First-principles data

| Crystal | Space group | System | Theory | Remark | Result |
|---|---|---|---|---|---|
| ZrAl3(001) (I4/mmm) deposited on ZnS(110) (F-43m) | - | - | r2SCAN+rVV10 | this method failed a lab check: work of separation | work of separation W_sep 1.28 J/m2 |
| NaBa2YTe4 | P2/m | - | r2SCAN+rVV10 | - | conduction-band effective mass 0.41 m₀ |
| Sr2Cu2ZrSe5 | C2/m | (10-1) surface, ending in Cu over Se | DFT (r2SCAN) | - | surface energy σ 0.27 J/m2 |
| Zn3Hg2S4Te | Imm2 | - | DFT-PBEsol | - | mean atomic volume 23.2 Å³/atom |
| FeAs3O9 | Cc | - | r2SCAN+U | - | mean force-constant self-term for Fe 238 N/m; mean force-constant self-term for As 760 N/m; mean force-constant self-term for O 287 N/m |
| Y2TiCo16 | R3m | - | DFT (r2SCAN) | - | dNN(Ti–Co) 2.36 Å; shortest Co–Co bond length 2.37 Å; dNN(Y–Co) 2.95 Å |
| Pd12Ga3Sb | P4/mmm | - | DFT (r2SCAN) | - | E_form -0.44 eV atom⁻¹ |
| PdGeSe3 | C2/m | at 300 K | r2SCAN+rVV10 | - | lattice thermal conductivity along the a axis within a single 100 nm grain 0.69 W/m·K; lattice thermal conductivity along the b axis within a single 100 nm grain 13 W/m·K; intragrain lattice thermal conductivity along c for a grain size of 100 nm 0.73 W/m·K |
| BaAg2SiSeS3 | P1 | - | DFT (r2SCAN) | - | centroid of the Ag-projected phonon DOS 69 cm⁻¹; centroid of the Ba-projected phonon DOS 78 cm⁻¹; centroid of the Si-projected phonon DOS 380 cm⁻¹; centroid of the Se-projected phonon DOS 143 cm⁻¹; centroid of the S-projected phonon DOS 235 cm⁻¹ |
| LaGdO2I2 | P4mm | - | r2SCAN+rVV10 | - | energy above the convex hull 13 meV per atom; cohesive energy 5.89 eV atom⁻¹; density ρ 6.39 g/cc; SOC-corrected formation energy -3.027 eV atom⁻¹ |
| Ca3LaZn8 | P3m1 | - | DFT (r2SCAN) | - | per-atom electron population of the occupied La(5d) states 3.3; occupied La 5d band center relative to the Fermi level -1.91 eV; per-atom electron population of the occupied La(4f) states 0.2; occupied La 4f band center relative to the Fermi level -1.07 eV; per-atom electron population of the occupied Zn(3d) states 10; occupied Zn 3d band center relative to the Fermi level -7.36 eV |
| MgPt5Ga | P4/mmm | - | DFT (r2SCAN) | - | Vzz(Mg) -0.23 ×10²¹ V/m²; electric field gradient asymmetry η at the magnesium nucleus 0.00; modulus of the magnesium nuclear quadrupole coupling e²Qq/h 1.12 MHz; Mg NQR frequency ν_NQR (highest line) 0.335 MHz; Vzz(Ga) -1.62 ×10²¹ V/m²; electric field gradient asymmetry η at the gallium nucleus 0.00 |